Calculated properties

Formula; Space group; Theory; Result
In2Nb3S6 (indium niobium sulfide); R32, No. 155; r2SCAN+rVV10; "energy above hull 18 meV/atom; cohesive energy 5.12 eV/atom; states at Fermi level 0.27 per eV per atom; unenhanced Sommerfeld coefficient 6.9 mJ/(mol K²); density 4.92 g/cm³"
Hf3NiPd3As4 (hafnium nickel palladium arsenide); Pm, No. 6; r²SCAN; "energy above hull 15 meV/atom; cohesive energy 5.14 eV/atom; states at Fermi level 0.08 per eV per atom; unenhanced Sommerfeld coefficient 2.1 mJ/(mol K²); density 10.49 g/cm³; formation energy with spin-orbit coupling -0.819 eV/atom"
Ti3Fe20B6 (titanium iron boride); Fm-3m, No. 225; r²SCAN; "energy above hull 112 meV/atom; cohesive energy 5.22 eV/atom; states at Fermi level 0.66 per eV per atom; unenhanced Sommerfeld coefficient 44.7 mJ/(mol K²); density 7.13 g/cm³"
AsCrOW; P4/nmm, No. 129; r²SCAN; "energy above hull 259 meV/atom; cohesive energy 5.14 eV/atom; states at Fermi level 0.28 per eV per atom; unenhanced Sommerfeld coefficient 2.64 mJ/(mol K²); density 7.80 g/cm³; formation energy with spin-orbit coupling -0.843 eV/atom"
Mg2Pt9Sn intermetallic; P4/mmm, No. 123; r²SCAN; "energy above hull 3 meV/atom; cohesive energy 5.37 eV/atom; states at Fermi level 0.74 per eV per atom; unenhanced Sommerfeld coefficient 21.0 mJ/(mol K²); density 17.13 g/cm³; formation energy with spin-orbit coupling -0.515 eV/atom"
inverse perovskite InNTb3; -; r²SCAN; "energy above hull 0.0 meV/atom; states at Fermi level 0.36 per eV per atom; unenhanced Sommerfeld coefficient 4.25 mJ/(mol K²); density 8.95 g/cm³"
YPd2 intermetallic; P6/mmm, No. 191; r²SCAN; "energy above hull 170 meV/atom; cohesive energy 4.85 eV/atom; states at Fermi level 0.48 per eV per atom; unenhanced Sommerfeld coefficient 3.42 mJ/(mol K²); density 8.30 g/cm³"
Ca2Pd intermetallic; Pnma, No. 62; r²SCAN; "energy above hull 28 meV/atom; cohesive energy 3.27 eV/atom; states at Fermi level 0.47 per eV per atom; unenhanced Sommerfeld coefficient 3.30 mJ/(mol K²); density 3.81 g/cm³"
Li4Pt intermetallic; I4/m, No. 87; r²SCAN; "energy above hull 12 meV/atom; cohesive energy 2.75 eV/atom; states at Fermi level 0.25 per eV per atom; unenhanced Sommerfeld coefficient 3.00 mJ/(mol K²); density 5.07 g/cm³; formation energy with spin-orbit coupling -0.328 eV/atom"
Cs2Au2Tl; C2/c; r²SCAN; "energy above hull 46 meV/atom; cohesive energy 2.33 eV/atom; states at Fermi level 0.35 per eV per atom; unenhanced Sommerfeld coefficient 4.10 mJ/(mol K²); density 7.87 g/cm³; formation energy with spin-orbit coupling -0.252 eV/atom"
LaNiZn; P-62m; r²SCAN; "energy above hull 7 meV/atom; cohesive energy 3.70 eV/atom; states at Fermi level 0.70 per eV per atom; unenhanced Sommerfeld coefficient 4.98 mJ/(mol K²); density 7.38 g/cm³"
CaMg6Zn2 intermetallic; P4/mmm, No. 123; r²SCAN; "energy above hull 14 meV/atom; cohesive energy 1.79 eV/atom; states at Fermi level 0.44 per eV per atom; unenhanced Sommerfeld coefficient 9.36 mJ/(mol K²); density 2.60 g/cm³"
CaMg2Rh intermetallic; Cmcm, No. 63; r²SCAN; "energy above hull 15 meV/atom; cohesive energy 3.11 eV/atom; states at Fermi level 0.42 per eV per atom; unenhanced Sommerfeld coefficient 4.00 mJ/(mol K²); density 3.58 g/cm³"
Pd2PtTe4 (palladium platinum telluride); C2/m, No. 12; r²SCAN; "energy above hull 88 meV/atom; cohesive energy 3.59 eV/atom; states at Fermi level 0.47 per eV per atom; unenhanced Sommerfeld coefficient 7.70 mJ/(mol K²); density 9.24 g/cm³; formation energy with spin-orbit coupling -0.292 eV/atom"
WNiIr; Imm2; r²SCAN; "energy above hull 45 meV/atom; cohesive energy 6.78 eV/atom; states at Fermi level 0.62 per eV per atom; unenhanced Sommerfeld coefficient 4.35 mJ/(mol K²); density 17.81 g/cm³; formation energy with spin-orbit coupling -0.193 eV/atom"
Yb2Fe2O7 (ytterbium iron oxide); Fd-3m, No. 227; r2SCAN+U; "energy above hull 16 meV/atom; states at Fermi level 0.17 per eV per atom; unenhanced Sommerfeld coefficient 4.4 mJ/(mol K²); density 7.74 g/cm³; formation energy with spin-orbit coupling -2.412 eV/atom"
ZrMoSi (zirconium molybdenum silicide); Pmmn, No. 59; r²SCAN; "energy above hull 77 meV/atom; cohesive energy 6.01 eV/atom; states at Fermi level 0.49 per eV per atom; unenhanced Sommerfeld coefficient 3.48 mJ/(mol K²); density 6.99 g/cm³"
La8NiRuRh2 intermetallic; P2/m, No. 10; r²SCAN; "energy above hull 43 meV/atom; cohesive energy 4.84 eV/atom; states at Fermi level 0.89 per eV per atom; unenhanced Sommerfeld coefficient 25.2 mJ/(mol K²); density 6.27 g/cm³"
PuP2ClO8; C2/m; r²SCAN; "energy above hull 134 meV/atom; cohesive energy 5.00 eV/atom; states at Fermi level 0.08 per eV per atom; unenhanced Sommerfeld coefficient 2.3 mJ/(mol K²); density 3.69 g/cm³; formation energy with spin-orbit coupling -2.177 eV/atom"
PdPt; Pmmn; r²SCAN; "energy above hull 15 meV/atom; cohesive energy 4.92 eV/atom; states at Fermi level 1.34 per eV per atom; unenhanced Sommerfeld coefficient 6.32 mJ/(mol K²); density 16.55 g/cm³; formation energy with spin-orbit coupling -0.030 eV/atom"
Hf2IrPd intermetallic; Fm-3m, No. 225; r²SCAN; "energy above hull 54 meV/atom; cohesive energy 6.82 eV/atom; states at Fermi level 0.76 per eV per atom; unenhanced Sommerfeld coefficient 7.16 mJ/(mol K²); density 15.37 g/cm³; formation energy with spin-orbit coupling -0.842 eV/atom"
Fe2Pd3Cu3 intermetallic; Immm, No. 71; r²SCAN; "energy above hull 62 meV/atom; cohesive energy 4.23 eV/atom; states at Fermi level 0.51 per eV per atom; unenhanced Sommerfeld coefficient 9.68 mJ/(mol K²); density 9.90 g/cm³"
RuS (ruthenium sulfide); P4/nmm, No. 129; r2SCAN+rVV10; "energy above hull 147 meV/atom; cohesive energy 5.29 eV/atom; states at Fermi level 0.29 per eV per atom; unenhanced Sommerfeld coefficient 1.36 mJ/(mol K²); density 6.17 g/cm³"
CsNaAs3 (cesium sodium arsenide); Fmmm, No. 69; r2SCAN+rVV10; "energy above hull 67 meV/atom; cohesive energy 2.67 eV/atom; states at Fermi level 0.09 per eV per atom; unenhanced Sommerfeld coefficient 1.10 mJ/(mol K²); density 4.03 g/cm³"
CoIr4Ga5 intermetallic; P4/mmm, No. 123; r²SCAN; "energy above hull 32 meV/atom; cohesive energy 5.14 eV/atom; states at Fermi level 0.19 per eV per atom; unenhanced Sommerfeld coefficient 4.5 mJ/(mol K²); density 14.52 g/cm³; formation energy with spin-orbit coupling -0.374 eV/atom"
Cu6Zn8Ge (copper zinc germanide); R-3, No. 148; r²SCAN; "energy above hull 79 meV/atom; cohesive energy 2.63 eV/atom; states at Fermi level 0.26 per eV per atom; unenhanced Sommerfeld coefficient 9.2 mJ/(mol K²); density 7.62 g/cm³"
Ti2AgZn; P4mm; r²SCAN; "energy above hull 53 meV/atom; cohesive energy 3.53 eV/atom; states at Fermi level 0.52 per eV per atom; unenhanced Sommerfeld coefficient 4.92 mJ/(mol K²); density 6.86 g/cm³"
BaCa5Zn4; P4/mmm; r²SCAN; "energy above hull 32 meV/atom; cohesive energy 2.00 eV/atom; states at Fermi level 0.71 per eV per atom; unenhanced Sommerfeld coefficient 16.7 mJ/(mol K²); density 3.40 g/cm³"
HfPt6Al intermetallic; P4/mmm, No. 123; r²SCAN; "energy above hull 0.0 meV/atom; cohesive energy 6.45 eV/atom; states at Fermi level 0.49 per eV per atom; unenhanced Sommerfeld coefficient 9.20 mJ/(mol K²); density 18.53 g/cm³; formation energy with spin-orbit coupling -0.920 eV/atom"
HfTiAs (hafnium titanium arsenide); Pnma, No. 62; r²SCAN; "energy above hull 0.0 meV/atom; cohesive energy 5.63 eV/atom; states at Fermi level 0.63 per eV per atom; unenhanced Sommerfeld coefficient 4.44 mJ/(mol K²); density 9.64 g/cm³; formation energy with spin-orbit coupling -0.995 eV/atom"
Y2Pt4Ga3Ge (yttrium platinum gallium germanide); P-4m2, No. 115; r²SCAN; "energy above hull 18 meV/atom; cohesive energy 5.36 eV/atom; states at Fermi level 0.29 per eV per atom; unenhanced Sommerfeld coefficient 6.8 mJ/(mol K²); density 11.29 g/cm³; formation energy with spin-orbit coupling -1.004 eV/atom"
Ba2MgIn intermetallic; Cmcm, No. 63; r²SCAN; "energy above hull 0.0 meV/atom; cohesive energy 2.42 eV/atom; states at Fermi level 0.62 per eV per atom; unenhanced Sommerfeld coefficient 5.80 mJ/(mol K²); density 4.44 g/cm³"